Calculated properties

Calculations on Rh4BaAs2 (space group #136) with r2SCAN yield a per-atom electron population of the occupied As(4p) states of 3.6 and an occupied As 4p band center relative to the Fermi level of -4.26 eV. Calculations on Bi8Te7 (space group C2/m) with r2SCAN+rVV10 yield a net magnetic moment μ of 0.00 Bohr magnetons per atom. With r2SCAN, we obtain for GeSi (space group #166) a crystallographic density Dx of 3.92 g cm⁻³, an energy above the lowest-energy combination of other phases of 9 meV per atom and an atomization energy per atom of 4.26 eV/atom. Calculations on CaSi on InP(001) with r2SCAN yield a specific interfacial energy of -0.46 J m⁻².